Formula  Space group  Theory  Onset of direct absorption at 1 per μm [eV]  Calculated onset above band gap [eV]  Onset of direct absorption at 10 per μm [eV]  Direct absorption at 589 nm [per μm]  Efficiency of an ideal solar cell 0.5 μm thick by direct absorption [%]
C6H10O  P212121  r²SCAN+rVV10 shifted to the HSE06 gap  5.53  0.13  7.60  0.00  0.0
BaZnSe2  P42/m  r²SCAN+rVV10 shifted to the HSE06 gap  3.04  0.18  4.08  0.00  3.8
Gd2O2Se  P63/mmc  r²SCAN shifted to the HSE06 gap  3.62  0.53  4.29  0.00  0.9
KTlMnCl4  P21/m  r²SCAN+U+rVV10 shifted to the HSE06 gap  5.14  0.05  5.34  0.00  0.0
Mg2CoWO6  P21/c  r²SCAN+U shifted to the HSE06 gap  3.64  0.08  3.85  0.00  0.8
RbCuPuCl5  C2/c  r²SCAN+rVV10 shifted to the HSE06 gap  2.91  0.06  3.02  0.00  5.6
TlSr2Al2F11  I4/mmm  r²SCAN shifted to the HSE06 gap with spin–orbit coupling  6.87  0.06  6.87  0.00  0.0
C12H19Cl3O2  P21  r²SCAN+rVV10 shifted to the HSE06 gap  6.01  0.03  6.88  0.00  0.0
Na(H2)(SH)  Pmc21  r²SCAN+rVV10 shifted to the HSE06 gap  4.53  0.10  5.13  0.00  0.0
ordered Cs0.5Rb0.5I  P4/mmm  r²SCAN shifted to the HSE06 gap with spin–orbit coupling  4.64  0.05  5.12  0.00  0.0
KMoO2F3  Imma  r²SCAN shifted to the HSE06 gap  5.48  0.33  5.55  0.00  0.0
C9H17NO2  P-1  r²SCAN+rVV10 shifted to the HSE06 gap  6.97  0.38  7.49  0.00  0.0
C4H6O4Zn  P21/c  r²SCAN+rVV10 shifted to the HSE06 gap  7.09  0.17  7.32  0.00  0.0
Cs2SiTe2S  C2/m  r²SCAN+rVV10 shifted to the HSE06 gap  3.16  0.31  3.48  0.00  3.0
Cr(NH3)4(OH)Cl2·2H2O  P-1  r²SCAN+U+rVV10 shifted to the HSE06 gap  5.66  0.08  7.14  0.00  0.0
GdAgP4O12  P21/c  r²SCAN shifted to the HSE06 gap  6.52  0.84  8.39  0.00  0.0